DFT results

## orthorhombic AlGa₃C₂O₂ [Fmm2, #42]
PBEsol results
unit cell volume (32 atoms): 380.4 Å³

## orthorhombic Ni₃Si₅P [Imm2, #44]
r²SCAN results
unit cell volume: 237.8 Å³
number of formula units Z: 2

## orthorhombic Nb₅ReNi₂B₆ [Amm2, #38]
r²SCAN results
unit cell volume: 306.3 Å³
number of atoms in the cell: 28
volume per atom: 10.94 Å³

## orthorhombic Na₂TlInBr₄ [Imma, #74]
HSE06 results
unit cell volume: 1035 Å³
number of atoms in the cell: 32

## tetragonal V₂PtSi₂ [P4/mbm, #127]
vdW-DF3-opt2 results
unit cell volume (Z = 2): 134.4 Å³
volume per atom: 13.44 Å³

## orthorhombic LiZn₅F₁₂ [Cmmm, #65]
r²SCAN results
unit cell volume: 401.4 Å³
number of formula units Z: 2
volume per atom: 11.15 Å³

## monoclinic V₅MoRu₂C₂N₂ [C2, #5]
PBEsol results
unit cell volume (Z = 2): 255.7 Å³

## cubic lanthanum titanium trioxide [Pm3̄m, #221]
optB88-vdW results
unit cell volume: 61.46 Å³
number of formula units Z: 1
volume per atom: 12.29 Å³

## orthorhombic PtAgCuTa [Pmmm, #47]
EAM (force field) results
unit cell volume (4 atoms): 62.66 Å³

## tetragonal Hf₂AuAl [I4/mmm, #139]
PET-OMat-S (machine-learned potential) results
unit cell volume: 151.1 Å³
number of formula units Z: 2

## Rb2PH [Pnma]
r2SCAN+rVV10 results
unit cell volume (Z = 4): 530.9 Å³

## orthorhombic Ta₃Al₅ [Pmmm, #47]
MACE-MPA-0 (machine-learned potential) results
unit cell volume (8 atoms): 130.0 Å³

## NaAg3O2 [Ibam]
r²SCAN results
unit cell volume: 380.4 Å³
number of atoms in the cell: 24

## GdYSb2 [R-3m]
PBE results
unit cell volume (hexagonal axes): 364.2 Å³
number of atoms in the cell: 12

## trigonal CsPt₃IrTe₂S₆ [P3̄m1, #164]
r2SCAN+rVV10 results
unit cell volume: 359.3 Å³
number of formula units Z: 1
volume per atom: 27.64 Å³

## triclinic BaAgI₅Br [P1, #1]
PET-OMAD-S (machine-learned potential) results
unit cell volume: 345.7 Å³
number of atoms in the cell: 8